DFT results

r2SCAN+rVV10 predicts that HgSO4 (space group Pmn21) has a conventional cell volume (Z = 2) of 150.7 Å³. LDA gives scheelite-type HfGeO4 a unit cell volume (24 atoms) of 240.3 Å³. r2SCAN gives Zr3Nb (space group Cmcm) a unit cell volume (16 atoms) of 351.8 Å³. WC predicts that PbCdSe2 (space group Pmn21) has a unit cell volume (8 atoms) of 209.9 Å³. MACE-MPA-0 (machine-learned potential) gives BaZrO3 (space group Imma) a unit cell volume (20 atoms) of 308.2 Å³ and a volume per atom of 15.41 Å³. SevenNet-l3i5 (machine-learned potential) gives HfZrSe4 (space group P21/m) a volume of the conventional unit cell of 280.6 Å³, a number of formula units Z of 2 and a volume per atom of 23.38 Å³. PBEsol gives CaPbSn2TeS3 (space group C2/m) a unit cell volume (32 atoms) of 845.3 Å³. SOGGA predicts that VRe (space group R-3m) has a cell volume (hexagonal axes, Z = 3) of 83.71 Å³. MACE-MPA-0 (machine-learned potential) predicts that Cd3Hg2ZnTe6 (space group Cm) has a conventional cell volume of 854.7 Å³ and a number of formula units Z of 2. MS0 predicts that ZnY2GeN4 (space group I-42m) has a volume of the conventional unit cell of 235.5 Å³ and a number of formula units Z of 2. MACE-MPA-0 (machine-learned potential) gives B2 OsZr a unit-cell volume of 35.60 Å³ and a number of formula units Z of 1. MACE-MPA-0 (machine-learned potential) predicts that AgRuNi2C (space group P4/mmm) has a unit cell volume of 59.96 Å³ and a number of atoms in the cell of 5. r2SCAN+rVV10 gives RuIr2 (space group P-3m1) a cell volume V of 41.58 Å³ and a number of formula units Z of 1. PBE gives antifluorite Mg2Si a unit cell volume of 257.1 Å³ and a number of formula units Z of 4. LDA predicts that MgYPt4 (space group F-43m) has a cell volume V of 415.4 Å³ and a number of formula units Z of 4. PBEsol predicts that TiTaC2 (space group P4/mmm) has a cell volume of 41.99 Å³, a number of atoms in the cell of 4 and a volume per atom of 10.50 Å³. MACE-MPA-0 (machine-learned potential) gives Mg4ZnO5 (space group C2/m) a conventional cell volume (20 atoms) of 194.8 Å³. r2SCAN+D3(BJ) gives NbPt4S4Se6 (space group P3m1) a volume of the conventional unit cell (Z = 1) of 308.8 Å³. SevenNet-0 (machine-learned potential) predicts that Ni3Cu3Sn2 (space group Pmm2) has a unit-cell volume (Z = 1) of 108.1 Å³. EAM (force field) gives CoAl (space group P213) a unit cell volume (Z = 4) of 87.67 Å³. r2SCAN predicts that TaWMo (space group I4mm) has a conventional cell volume (6 atoms) of 98.34 Å³ and a volume per atom of 16.39 Å³. HSEsol gives dolomite CaMg(CO3)2 (space group R-3) a conventional cell volume (hexagonal axes, 30 atoms) of 313.2 Å³. r2SCAN gives TaV3O10 (space group P1) a unit cell volume of 150.5 Å³, a number of formula units Z of 1 and a volume per atom of 10.75 Å³. HSEsol predicts that CdZnP4 (space group P41) has a volume of the conventional unit cell of 504.0 Å³, a number of formula units Z of 4 and a volume per atom of 21.00 Å³. rev-vdW-DF2 predicts that Y2SnGe (space group Pm) has a cell volume V of 99.70 Å³, a number of formula units Z of 1 and a volume per atom of 24.93 Å³. rMS-RPBEl predicts that half-Heusler TiPtGe (space group F-43m) has a unit cell volume of 211.0 Å³ and a number of formula units Z of 4. PBEsol predicts that Co3In2 (space group P4/mmm) has a conventional cell volume of 137.8 Å³ and a number of formula units Z of 2. PBE gives Ho2MnSe4 (space group I-42d) a unit cell volume (Z = 4) of 770.3 Å³. r2SCAN+rVV10 gives RbY2ThO2N2 (space group R-3m) a unit cell volume (hexagonal axes, 24 atoms) of 394.3 Å³. r2SCAN gives Th3N4 (space group R-3m) a unit cell volume (hexagonal axes, 21 atoms) of 357.0 Å³ and a volume per atom of 17.00 Å³. CHGNet 0.3.0+D3(BJ) (machine-learned potential) gives AlSb (space group F-43m) a unit cell volume of 230.3 Å³ and a number of atoms in the cell of 8. r2SCAN gives Cs2KCr3F12 (space group R-3m) a unit-cell volume (hexagonal axes, Z = 3) of 882.4 Å³.